According to r2SCAN, harmonic, at constant volume, Sc₂OSe₂ [Pnma] has a harmonic heat capacity at 298 K by r2SCAN of 110.0 J/(mol K).
According to r2SCAN+rVV10, As2Se2S [C2/m] has an isochoric heat capacity (50 K) of 46.0 J/(mol K), an isochoric heat capacity (100 K) of 85.0 J/(mol K), an isochoric heat capacity (200 K) of 111.5 J/(mol K), an isochoric heat capacity (298 K) of 118.5 J/(mol K), an isochoric heat capacity (600 K) of 123.0 J/(mol K) and an isochoric heat capacity (1000 K) of 124.0 J/(mol K).